Computed values

Within DFT (r2SCAN), Ba2Cu3Se5 (Cmmm) is found to have a density of states within about 0.2 eV of the Fermi level of 0.324 states/eV per atom.

Li incorporated on the Be sublattice in tetragonal Hg4BeSe5 (I-4, No. 82) (at the chemical potential limit most favorable to the defect) was studied in r²SCAN+rVV10 with HSE06 band edges, where its formation energy with Fermi level in mid gap equals 0.53 eV.

monoclinic ordered Ga0.75Al0.25N (Pm, No. 6) was studied in DFT (r2SCAN), where its static dielectric constant equals 9.4.

Within HISS, trigonal Fe3RhPt2 (P3m1, No. 156) is found to have a volume of 14.2 Å³/atom.

rhombohedral LaY4Al2 (R-3m, No. 166) was studied in DFT (r2SCAN), where its volume equals 28.5 Å³/atom.

Sr6Al7O16F (I-42d) was studied in DFT (r2SCAN), where its bulk over shear modulus equals 2.06, its longitudinal sound speed equals 7.05 km/s, its transverse sound speed equals 3.83 km/s, its mean sound speed equals 4.27 km/s, its Debye temperature equals 509 K and its minimum lattice thermal conductivity equals 1.3 W/(m K).

Within DFT (r2SCAN), tetragonal ScTiO (P4/nmm, No. 129) is found to have a quadrupole coupling size (Ti) of 16.0 MHz, a highest NQR line (Ti) of 3.40 MHz, a field gradient Vzz (O) of -0.82 ×10²¹ V/m², a field gradient's asymmetry (O) of 0.93, a quadrupole coupling size (O) of 0.507 MHz and a highest NQR line (O) of 0.135 MHz.

vacancy-ordered double perovskite Cs2PtBr6 was studied in r²SCAN+rVV10, where its electron density of states mass equals 1.1 m_e, its effective density of conduction states at 300 K equals 3.1e+19 per cm³, its distance to the next conduction band equals 0.90 eV, its hole mass equals 1.7 m_e, its hole density of states mass equals 6.3 m_e and its effective density of valence states at 300 K equals 4e+20 per cm³.

Within DFT (r2SCAN), orthorhombic Ba4Au3Sn (Pmm2, No. 25) is found to have a plasma frequency of 2.61 eV, a rms Fermi velocity of 3.72 ×10⁵ m/s, a resistivity times mean free path of 28.7 ×10⁻¹⁶ Ω m², a lowest plasma frequency of 1.48 eV, a highest plasma frequency of 3.22 eV and a resistivity times mean free path along best axis of 19.5 ×10⁻¹⁶ Ω m².

monoclinic CaPdO3 (P21/m, No. 11) was studied in DFT (r2SCAN), where its hole mass (along b) equals 1.1 m_e and its hole mass (along a) equals 1.3 m_e.

monoclinic Ce2PuSb2N2 (C2/m, No. 12) was studied in DFT (r2SCAN), where its energy above hull equals 16 meV/atom, its cohesive energy equals 5.07 eV/atom, its density equals 8.19 g/cm³ and its formation energy with spin-orbit coupling equals -1.404 eV/atom.

Within DFT (r2SCAN), Rh2Zn5 (Pbam) is found to have a mean Bader charge (Rh) of -0.71 e and a mean Bader charge (Zn) of 0.28 e.

Within DFT (r2SCAN), tetragonal HfTaAl6 (P4/mmm, No. 123) is found to have an interband ε2 (3 eV) of 29 and an interband ε2 (5 eV) of 13.

Within DFT (r2SCAN), tetragonal YRh2Ge2 (I4/mmm, No. 139) is found to have a width of hyperbolic range of 0.00 eV and a mean interband ε2 from 800 to 2500 nm of 31.

Si on N's site in h-BN (P63/mmc) (in the growth that favours it most) was studied in r²SCAN+rVV10 with HSE06 band edges, where its formation energy with Fermi level at valence band top (charge +2) equals 3.98 eV, its formation energy with Fermi level at valence band top (charge +1) equals 4.05 eV, its formation energy with Fermi level at valence band top (charge 0) equals 6.43 eV and its formation energy with Fermi level at valence band top (charge -1) equals 9.45 eV.

monoclinic Cs2LiVF6 (C2/m, No. 12) was studied in hybrid DFT (HSE06), where its sizes of the largest moments within atomic spheres (V) equals 1.53 μB.

orthorhombic BaPb2F6 (Immm, No. 71) (external pressure of 2.5 GPa) was studied in r²SCAN0, where its calculated smallest direct gap equals 7.289 eV.

Within DFT (r2SCAN), tetragonal Li2MgCdAs2 (P-4m2, No. 115) is found to have a formation energy of -0.74 eV/atom.

Pt(111) on Hf-ended SrHfO3(010) (orthorhombic perovskite structure) was studied in r²SCAN+rVV10, where its spacing equals 2.18 Å.

Within hybrid DFT (HSE06), triclinic KLi2P9 (P1, No. 1) is found to have a magnetic moment of 0.00 μB/atom.

orthorhombic Fe2ZrS7 (Amm2, No. 38) was studied in r²SCAN+rVV10, where its volume equals 21.8 Å³/atom.

Within r²SCAN+D3(BJ), TiSnPtS6 (P3m1) (+1.8% shear strain between [1-100] and [11-20]) is found to have a mean distance to the nearest neighbour of 2.448 Å, a shortest distance from S to its first shell of neighbours of 2.380 Å and a longest distance from S to its first shell of neighbours of 2.548 Å.

Within r²SCAN+rVV10, orthorhombic CsCeMnTe3 (Cmcm, No. 63) is found to have an electron effective mass of 24.00 m_e.

Within DFT (r2SCAN), orthorhombic Li2ZnGeO4 (Pmn21, No. 31) (evaluated at temperature T = 300 K) is found to have a cubic forces at classical thermal displacements percent of harmonic of 18, a four phonon percent of heat carrying phonons scattering of 5 and a tunnelling percent of conductivity of 1.